{"formula": "AcHICl", "sg": "R3m", "xc": "r2SCAN+rVV10", "bulk elastic modulus [GPa]": 24}
{"formula": "alpha-ThSi2-type LaSi2", "sg": "I4_1/amd", "xc": "the RPA on formation and cohesion (on r2SCAN's orbitals)", "energy of formation from the elements within the RPA [eV/atom]": -0.61, "measured": "formation enthalpy -44.4 kcal/mol (298 K)"}
{"formula": "CsSnTe2S", "sg": "P-1", "xc": "DFT-PBEsol", "bulk elastic modulus [GPa]": 13}
{"formula": "Mo2Pd6Ag", "sg": "P-6m2", "xc": "DFT (r2SCAN)", "unscreened free-carrier plasma energy ħω_p [eV]": 5.68, "lowest of the three principal unscreened plasma energies [eV]": 3.35, "energy of the lowest-lying plasmon [eV]": 9.52, "−Re(ε)/Im(ε) at a wavelength of 633 nm": 0.25, "α_s (opaque sample) [%]": 32, "daylight transmittance of a 10 nm film [%]": 18}
{"formula": "Y2PtGe2", "sg": "C2/m", "xc": "DFT (r2SCAN)", "density of states at the Fermi energy [per eV per atom]": 0.53}
{"formula": "Pd2InF8", "sg": "C2/m", "xc": "hybrid DFT (HSE06)", "bulk elastic modulus [GPa]": 40}
{"formula": "Li4GaRuO6", "sg": "C2", "xc": "DFT (r2SCAN)", "enthalpy of formation [eV/atom]": -1.93}
{"formula": "La3BiO7", "sg": "Cmcm", "xc": "DFT (r2SCAN)", "second-order elastic constant C44 [GPa]": 75.8, "second-order elastic constant C55 [GPa]": 62.0, "second-order elastic constant C66 [GPa]": 62.5}
{"formula": "Rh4Cu", "sg": "R-3m", "case": "(10-11) surface plane, 4.6 Å thick film", "xc": "DFT (r2SCAN)", "D(E) averaged from about 0.2 eV below to about 0.2 eV above E_F [states/eV per atom]": 1.508}
{"formula": "Ba2YInO5", "sg": "Cmc2_1", "xc": "DFT (r2SCAN)", "vibrational contribution to the free energy at 50 K [meV/atom]": 47, "vibrational contribution to the free energy at 100 K [meV/atom]": 44, "vibrational contribution to the free energy at 200 K [meV/atom]": 30, "vibrational contribution to the free energy at 298 K [meV/atom]": 7, "vibrational contribution to the free energy at 600 K [meV/atom]": -104, "vibrational contribution to the free energy at 1000 K [meV/atom]": -309}
{"formula": "Pd2Cu9Au3", "sg": "I4/mmm", "xc": "optPBE-vdW", "remark": "doubtful: it includes the strain energy of another functional's geometry", "enthalpy of mixing ΔH_mix from the P4/mmm end members PdAu6 and PdCu6 [meV/atom]": -42.12}
{"formula": "BaErAgS3", "sg": "C2/m", "xc": "hybrid DFT (HSE06)", "remark": "4f levels left out", "calculated minimum vertical gap between the valence and conduction bands [eV]": 1.91}
{"formula": "ScTe3", "sg": "P2_1/m", "xc": "r2SCAN+rVV10", "plasma energy ħω_p [eV]": 3.20, "rms band velocity at the Fermi level [×10⁵ m/s]": 6.39, "ρ_0λ product [×10⁻¹⁶ Ω m²]": 31.9, "ω_p,min [eV]": 0.51, "Drude plasma energy (maximum over directions) [eV]": 4.90, "product of bulk resistivity and mean free path (ρ_0λ) along the optimal axis [×10⁻¹⁶ Ω m²]": 14.0}
{"formula": "HfZr2NbN4", "sg": "Pmm2", "xc": "DFT-PBEsol", "softest optical mode frequency at q = 0 (negative if unstable) [cm^-1]": 143.8, "λ_e-ph": 0.442, "conduction-electron mean free path at 300 K [nm]": 5.981}
{"formula": "LaRu2Al2B", "sg": "P4/mmm", "xc": "DFT (r2SCAN)", "plasma energy ħω_p [eV]": 3.1, "rms Fermi velocity √⟨v_F²⟩ [×10⁶ m/s]": 0.43, "D(E_F) including both spins [per eV per atom]": 0.32, "dimensionless electron–phonon coupling (EPC) strength λ": 0.23, "transport electron-phonon coupling constant": 0.25, "median phonon energy weighted by α_tr²F(ω)/ω [meV]": 18}
{"formula": "ZnScRhO4", "sg": "Imma", "xc": "DFT (r2SCAN)", "c_V(298 K) [J/(g K)]": 0.476}